{"formula": "Pca21 ZrO2(100) on I41/a AgTcO4(001)", "xc": "r2SCAN+rVV10", "work of separation [J/m²]": 1.58, "shortest distance across [Å]": 2.30, "interface dipole [eV]": 0.267}
{"formula": "tetragonal PrOI (001)/tetragonal Pb2ZrTiO6 (110) [perovskite (100)] stack", "xc": "r2SCAN+rVV10", "work of separation [J/m²]": 0.384, "shortest distance across [Å]": 3.23, "interface dipole [eV]": -0.635}
{"formula": "orthorhombic BaZnF4 (010)/trigonal CuScS2 (11-20) stack", "xc": "r2SCAN+rVV10", "work of separation [J/m²]": 0.71, "shortest distance across [Å]": 2.09, "interface dipole [eV]": -1.64}
{"formula": "orthorhombic Pd7Se4 (010)/hexagonal ScB2 (11-20) stack", "xc": "r2SCAN+rVV10", "work of separation [J/m²]": 3.85, "shortest distance across [Å]": 2.21, "contact potential [eV]": 1.39}
{"formula": "La(111) on KBr(110) (rock salt structure)", "xc": "r2SCAN+rVV10", "remark": "this method failed a lab check: a work of adhesion's change between two substrates", "work of separation [J/m²]": 0.50, "work of adhesion (at most twice the metal's surface energy) [J/m²]": 0.50, "contact angle [degrees]": 115}
{"formula": "hexagonal La (0001)/cubic Co (111) stack", "xc": "r2SCAN+rVV10", "work of separation [J/m²]": 3.27, "shortest distance across [Å]": 2.57, "contact potential [eV]": -1.81}
{"formula": "orthorhombic GeSe (100)/tetragonal La2Pd2O5 (111) stack", "xc": "r2SCAN+rVV10", "work of separation [J/m²]": 1.23, "shortest distance across [Å]": 1.75, "interface dipole [eV]": 0.690}
{"formula": "hexagonal WN (0001)/monoclinic Ag2ZnSiS4 (010) stack", "xc": "r2SCAN+rVV10", "remark": "this method failed a lab check: work of separation", "work of separation [J/m²]": 2.27}
{"formula": "double-layer GeBi2Te4", "xc": "r2SCAN+rVV10", "remark": "this method failed a lab check: work of separation", "work of separation [J/m²]": 0.311}
{"formula": "cubic CaS (100)/tetragonal Ag2ZnSnS4 (001) stack", "xc": "r2SCAN+rVV10", "work of separation [J/m²]": 0.74, "shortest distance across [Å]": 2.50, "interface dipole [eV]": -0.64}
{"formula": "R-3 Mo3Te4(01-12) on C2/m BiSe2(100)", "xc": "r2SCAN+rVV10", "remark": "this method failed a lab check: work of separation", "work of separation [J/m²]": 0.60}
{"formula": "tetragonal TaNi2 (001)/cubic BaO (100) stack", "xc": "r2SCAN+rVV10", "remark": "this method failed a lab check: work of separation", "work of separation [J/m²]": 1.01}
{"formula": "Ni (001) deposited on Ti-terminated 211 MAX-type Ti2SC (0001)", "xc": "r2SCAN+rVV10", "work of separation [J/m²]": 4.92, "work of adhesion (at most twice the metal's surface energy) [J/m²]": 4.92, "contact angle [degrees]": 46, "spacing [Å]": 2.09}
{"formula": "monoclinic BiSe2 (10-1)/trigonal Te (10-10) stack", "xc": "r2SCAN+rVV10", "work of separation [J/m²]": 0.27, "shortest distance across [Å]": 3.06, "interface dipole [eV]": 0.45}
{"formula": "hexagonal Y5Si3 (0001)/cubic YNi2 (111) stack", "xc": "r2SCAN+rVV10", "work of separation [J/m²]": 3.24, "shortest distance across [Å]": 2.84}
{"formula": "cubic YbIn (110)/cubic Cu (100) stack, lattice match 4", "xc": "r2SCAN+rVV10", "work of separation [J/m²]": 2.49, "shortest distance across [Å]": 2.64, "contact potential [eV]": -1.00}
{"formula": "TaN (11-20) (P-6m2)/orthorhombic Ca3VN3 (010) stack", "xc": "r2SCAN+rVV10", "remark": "this method failed a lab check: work of separation", "work of separation [J/m²]": 2.41}
{"formula": "cubic HoS (100)/orthorhombic Gd3NbO7 (010) stack", "xc": "r2SCAN+rVV10", "remark": "this method failed a lab check: work of separation", "work of separation [J/m²]": 0.895}
{"formula": "tetragonal Nb4N5 (001)/tetragonal Ta2Se (001) stack", "xc": "r2SCAN+rVV10", "work of separation [J/m²]": 0.740, "shortest distance across [Å]": 3.07, "contact potential [eV]": -0.698}
{"formula": "trigonal Ag2BaS2 (0001)/cubic InP (111)A stack, lattice match 2", "xc": "r2SCAN+rVV10", "work of separation [J/m²]": 1.01, "shortest distance across [Å]": 2.53, "interface dipole [eV]": 0.124}
{"formula": "Im-3m W(100) on Fm-3m NaF(100), fit 2", "xc": "r2SCAN+rVV10", "remark": "this method failed a lab check: work of separation", "work of separation [J/m²]": 0.583}
{"formula": "rhombohedral GeSb2Te4 (0001)/tetragonal TlInTe2 (100) stack", "xc": "r2SCAN+rVV10", "work of separation [J/m²]": 0.231, "shortest distance across [Å]": 3.71, "interface dipole [eV]": 0.00736}
{"formula": "Fm-3m PrH2(111) on Fm-3m K2Te(111)", "xc": "r2SCAN+rVV10", "remark": "this method failed a lab check: work of separation", "work of separation [J/m²]": 0.246}
{"formula": "orthorhombic IrSi (010)/hexagonal Ba4Ta2O9 (10-10) stack, lattice match 2", "xc": "r2SCAN+rVV10", "remark": "this method failed a lab check: work of separation", "work of separation [J/m²]": 0.992}